Simulation summary

When hexagonal In3ClBr2 in P-6m2 is calculated with PBE, the unit cell volume (6 atoms) is 216.5 Å³ and the volume per atom is 36.09 Å³.